Calculations on monoclinic Ni2N2O7 (#12) with DFT (r2SCAN) yield a total spin moment of 0.00 μB/formula unit. With DFT (r2SCAN), we obtain for cubic NiPdCu2 (#225) (remark: the magnetic order is undecided) a total spin moment of 0.00 μB per formula unit. Calculations on Sc2Mo2MnGe3 (Ibam) with DFT-PBE (remark: another spin order may be lower) yield a net moment of 2.23 μB/formula unit. With TM, we obtain for rhombohedral KPrS2 (#166) (remark: other calculations of this phase find no net moment) a total magnetic moment per formula unit of 2.0 μB. With EV93, we obtain for monoclinic FeCo3Pt (#11) a net magnetic moment of 8.36 μB/formula unit. With r²SCAN+D4, we obtain for monoclinic (S4)(PF6)2 (#12) a total spin moment per formula unit of 0.00 μB. With r²SCAN+rVV10, we obtain for tetragonal La2Pd2In (#127) a total magnetic moment per formula unit of 0.00 μ_B. With DFT (r2SCAN), we obtain for tetragonal MnNiZn (#107) a total magnetic moment of 4.32 μB per formula unit. Calculations on SmNiO3 (R-3c) with DFT (r2SCAN) (remark: 4f moments left out) yield a total spin moment of 1.0 μB/formula unit. With DFT (r2SCAN), we obtain for hexagonal BaSn3O4 (#190) a magnetic moment of 0.00 μB/formula unit. With DFT (r2SCAN), we obtain for tetragonal Li2MgMnN2 (#129) a net magnetic moment of 0.00 μB/formula unit. Calculations on rhombohedral Sb2Se2S (#166) with HSE06+D3 yield a net magnetic moment of 0.00 μB per formula unit. Calculations on monoclinic LiMn5N6 (#12) with DFT (r2SCAN) yield a magnetic moment per formula unit of 0.00 μB. Calculations on tetragonal TiNiCo2 (#123) with AM05 yield a total spin moment of 1.66 μB per formula unit. Calculations on Mo3Fe (Pm-3n) with DFT-PBEsol yield a net moment per formula unit of 1.9 μB. Calculations on rhombohedral AgTa(BO3)2 (#148) with DFT (r2SCAN) yield a net magnetic moment of 0.00 μB/formula unit. With DFT (r2SCAN), we obtain for monoclinic CsTlTi2O5 (#8) a net moment of 0.00 μB/formula unit. Calculations on KTaWO6 (R3m) with DFT (r2SCAN) yield a total magnetic moment of 0.00 μB per formula unit. With DFT (r2SCAN), we obtain for hexagonal Zr3Re3Si2B (#189) a total magnetic moment of 0.00 μB/formula unit. With DFT (r2SCAN), we obtain for tetragonal SrLa5Ni2N6 (#99) (remark: the magnetic order is undecided) a total magnetic moment of 1.27 μB per formula unit. Calculations on Ce4PaO10 (I4/mmm) with DFT (r2SCAN) yield a magnetic moment per formula unit of 1.00 μB. Calculations on tetragonal MnFeNi4Ga2 (#123) with DFT-PBEsol yield a total spin moment per formula unit of 7.28 μB. Calculations on monoclinic Mn2CoPd4 (#10) with DFT (r2SCAN) (remark: the magnetic order is undecided) yield a magnetic moment of 8.74 μB per formula unit. With DFT (LDA), we obtain for Mn6AlSi (Pm-3) (remark: doubtful; another spin order may be lower) a total spin moment per formula unit of 2.07 μB. Calculations on hexagonal LiMg7B16 (#191) with DFT (r2SCAN) yield a magnetic moment per formula unit of 0.00 μB. With r²SCAN+rVV10, we obtain for monoclinic Rb2(IO3)(NO3) (#8) a magnetic moment of 0.00 μB per formula unit. With DFT (r2SCAN), we obtain for Zr2CrWTa4C8 (P-1) (remark: another spin order may be lower) a magnetic moment of 2.17 μB/formula unit. With DFT (r2SCAN), we obtain for orthorhombic SrCa2SiH2 (#62) a total magnetic moment per formula unit of 0.00 μ_B. Calculations on tetragonal V3W2Pb2 (#139) with DFT (r2SCAN) yield a net moment of 0.00 μB/formula unit. With r²SCAN+rVV10, we obtain for monoclinic LiWO2N (#9) a total spin moment per formula unit of 0.00 μB. With DFT (r2SCAN), we obtain for rhombohedral Ta5Sn2C4 (#166) a total magnetic moment of 0.00 μB per formula unit. With r²SCAN+rVV10, we obtain for monoclinic Rb6AlSb3 (#11) a magnetic moment of 0.00 μB/formula unit.